crystal & space group & lab value & method & result \\
\hline
UBe₁₃ & Fm3̄c & Sommerfeld coefficient = 1100 mJ/(mol K²) (NaZn13 type), density = 4.36 g/cm³ (X-ray density), formation enthalpy = -163.18 kJ/mol (298.15 K) & DFT (r2SCAN) & energy above hull 0.0 meV/atom; cohesive energy 4.04 eV/atom; states at Fermi level 0.22 per eV per atom; unenhanced Sommerfeld coefficient 7.1 mJ/(mol K²); density 4.41 g/cm³; formation energy with spin-orbit coupling -0.125 eV/atom \\
Ba5Mg19Si12 & P-62m & - & DFT (r2SCAN) & energy above hull 0.0 meV/atom; cohesive energy 3.07 eV/atom; states at Fermi level 0.03 per eV per atom; unenhanced Sommerfeld coefficient 2.9 mJ/(mol K²); density 2.96 g/cm³ \\
Sr3In3Al2 & Cmcm & - & DFT (r2SCAN) & energy above hull 0.0 meV/atom; cohesive energy 2.96 eV/atom; states at Fermi level 0.28 per eV per atom; unenhanced Sommerfeld coefficient 5.28 mJ/(mol K²); density 4.66 g/cm³ \\
Mg₂PtZn₃ & R3̄m & - & DFT (r2SCAN) & energy above hull 0.0 meV/atom; cohesive energy 2.74 eV/atom; states at Fermi level 0.27 per eV per atom; unenhanced Sommerfeld coefficient 3.78 mJ/(mol K²); density 7.66 g/cm³; formation energy with spin-orbit coupling -0.477 eV/atom \\
MgCu6Zn5 & Cmmm & - & DFT (r2SCAN) & energy above hull 27 meV/atom; cohesive energy 2.81 eV/atom; states at Fermi level 0.23 per eV per atom; unenhanced Sommerfeld coefficient 6.6 mJ/(mol K²); density 7.92 g/cm³ \\
Sc2ZrPtO & P4/mmm & - & DFT (r2SCAN) & energy above hull 118 meV/atom; cohesive energy 6.23 eV/atom; states at Fermi level 0.75 per eV per atom; unenhanced Sommerfeld coefficient 8.90 mJ/(mol K²); density 7.99 g/cm³; formation energy with spin-orbit coupling -1.775 eV/atom \\
Pu₂BrF₄ & R3̄m & - & r2SCAN+U & energy above hull 0.0 meV/atom; states at Fermi level 1.04 per eV per atom; unenhanced Sommerfeld coefficient 17.22 mJ/(mol K²); density 8.79 g/cm³; states at Fermi level with spin-orbit coupling 1.20 per eV per atom \\
Cu2AuSiS4 & I-42m & - & DFT (r2SCAN) & energy above hull 67 meV/atom; cohesive energy 3.87 eV/atom; states at Fermi level 0.77 per eV per atom; unenhanced Sommerfeld coefficient 14.56 mJ/(mol K²); density 5.38 g/cm³; formation energy with spin-orbit coupling -0.410 eV/atom \\
LaYNiCu & Amm2 & - & DFT (r2SCAN) & energy above hull 24 meV/atom; cohesive energy 4.39 eV/atom; states at Fermi level 0.88 per eV per atom; unenhanced Sommerfeld coefficient 8.32 mJ/(mol K²); density 6.50 g/cm³ \\
CrMn & Pm-3m & - & DFT (r2SCAN) & energy above hull 23 meV/atom; cohesive energy 3.34 eV/atom; states at Fermi level 0.66 per eV per atom; unenhanced Sommerfeld coefficient 3.14 mJ/(mol K²); density 6.30 g/cm³ \\
V₅Ir₄Pt & P4/mmm & - & DFT (r2SCAN) & energy above hull 48 meV/atom; cohesive energy 6.33 eV/atom; states at Fermi level 0.96 per eV per atom; unenhanced Sommerfeld coefficient 22.5 mJ/(mol K²); density 14.7 g/cm³; formation energy with spin-orbit coupling -0.572 eV/atom \\
V6CrAl2 & P-3m1 & - & DFT (r2SCAN) & energy above hull 159 meV/atom; cohesive energy 4.39 eV/atom; states at Fermi level 0.84 per eV per atom; unenhanced Sommerfeld coefficient 17.91 mJ/(mol K²); density 5.58 g/cm³ \\
ScNiIn₂ & I4/mmm & - & DFT (r2SCAN) & energy above hull 46 meV/atom; cohesive energy 3.78 eV/atom; states at Fermi level 0.66 per eV per atom; unenhanced Sommerfeld coefficient 6.24 mJ/(mol K²); density 7.31 g/cm³ \\
ScCoPtSn & F-43m & - & DFT (r2SCAN) & energy above hull 127 meV/atom; cohesive energy 5.13 eV/atom; states at Fermi level 0.23 per eV per atom; unenhanced Sommerfeld coefficient 2.12 mJ/(mol K²); density 10.42 g/cm³; formation energy with spin-orbit coupling -0.690 eV/atom \\
Mg2CoIrGe2 & Ibam & - & DFT (r2SCAN) & energy above hull 46 meV/atom; cohesive energy 4.18 eV/atom; states at Fermi level 0.43 per eV per atom; unenhanced Sommerfeld coefficient 6.12 mJ/(mol K²); density 7.55 g/cm³; formation energy with spin-orbit coupling -0.333 eV/atom \\
ScNi₂Pt & P4/mmm & - & DFT (r2SCAN) & energy above hull 0.0 meV/atom; cohesive energy 5.44 eV/atom; states at Fermi level 0.59 per eV per atom; unenhanced Sommerfeld coefficient 5.56 mJ/(mol K²); density 10.9 g/cm³; formation energy with spin-orbit coupling -0.673 eV/atom \\
ScHf₃Ni₁₂ & P4/mmm & - & DFT (r2SCAN) & energy above hull 16 meV/atom; cohesive energy 5.39 eV/atom; states at Fermi level 0.23 per eV per atom; unenhanced Sommerfeld coefficient 8.5 mJ/(mol K²); density 10.65 g/cm³; formation energy with spin-orbit coupling -0.465 eV/atom \\
La4BiAs2P & P2/m & - & r2SCAN+rVV10 & energy above hull 47 meV/atom; cohesive energy 5.29 eV/atom; states at Fermi level 0.04 per eV per atom; unenhanced Sommerfeld coefficient 0.80 mJ/(mol K²); density 6.40 g/cm³; formation energy with spin-orbit coupling -1.654 eV/atom \\
Ti5WPd4 & P4/mmm & - & DFT (r2SCAN) & energy above hull 57 meV/atom; cohesive energy 5.20 eV/atom; states at Fermi level 0.88 per eV per atom; unenhanced Sommerfeld coefficient 20.7 mJ/(mol K²); density 8.91 g/cm³; formation energy with spin-orbit coupling -0.413 eV/atom \\
Y₄RuRh & C2/c & - & DFT (r2SCAN) & energy above hull 19 meV/atom; cohesive energy 5.19 eV/atom; states at Fermi level 0.63 per eV per atom; unenhanced Sommerfeld coefficient 8.94 mJ/(mol K²); density 6.15 g/cm³ \\
Fe2Zn & I4/mmm & - & DFT (r2SCAN) & energy above hull 61 meV/atom; cohesive energy 3.55 eV/atom; states at Fermi level 0.60 per eV per atom; unenhanced Sommerfeld coefficient 4.23 mJ/(mol K²); density 7.93 g/cm³ \\
TaCoSi & Pnma & - & DFT (r2SCAN) & energy above hull 0.0 meV/atom; cohesive energy 6.46 eV/atom; states at Fermi level 0.22 per eV per atom; unenhanced Sommerfeld coefficient 1.53 mJ/(mol K²); density 11.38 g/cm³; formation energy with spin-orbit coupling -0.677 eV/atom \\
AgCoCr4Se8 & F-43m & - & DFT (r2SCAN) & energy above hull 7 meV/atom; cohesive energy 3.66 eV/atom; states at Fermi level 0.45 per eV per atom; unenhanced Sommerfeld coefficient 14.7 mJ/(mol K²); density 5.68 g/cm³ \\
ScPdCu₄ & F4̄3m & - & DFT (r2SCAN) & energy above hull 0.0 meV/atom; cohesive energy 4.30 eV/atom; states at Fermi level 0.70 per eV per atom; unenhanced Sommerfeld coefficient 9.96 mJ/(mol K²); density 8.37 g/cm³ \\